DFT results

crystal & symmetry & case & method & theoretical band gap [eV] & experimental value \\
\hline
Ag₃VO₄ & Pmn2₁ & - & DD-r²SCANH with spin-orbit coupling & 2.52 & - \\
In₄AlP₃SbAs & Cc & 100% unlike-species pairs, P1 ordering & r²SCANh & 1.30 & - \\
Ba₂ZnSnSe₅ & Cmc2₁ & - & HSE06 & 0.70 & - \\
LaFeSi₂ & P2₁/m & - & r2SCAN & 0.00 & - \\
PbCu₃O₂Se₂ & Fmm2 & - & HSE06 & 0.00 & - \\
SrGa₂S₄ & Fddd & r²SCAN-relaxed geometry & B3LYP & 4.30 & band gap 4.4 eV (orthorhombic) \\
Zn₂TeF₈ & C2/m & - & r2SCAN & 2.91 & - \\
TiNb₄V & P-1 & - & r2SCAN & 0.00 & - \\
Sc₂InGaN₄ & R3m & uniaxial strain ε = +0.8% along [0001] & HSE06 & 2.09 & - \\
zinc-blende BAs & - & uniaxial strain ε = -1% along [001] & SCAN+rVV10 & 1.19 & unstrained BAs (zincblende, F-43m): band gap 1.82 eV \\
Sr₂MnTaO₆ & C2/m & - & HSE06 & 2.58 & - \\
BaHg₄ & I4/mmm & - & r2SCAN & 0.00 & - \\